Computed values

DFT-r2SCAN gives Hf2C (P-3m1) a ρ of 12.41 g/cc, a formation energy ΔEcp relative to the most competing phases of 47 meV/atom, a cohesive energy per atom of 7.51 eV/atom and a total density of states (TDOS) at EF of 0.57 per eV per atom.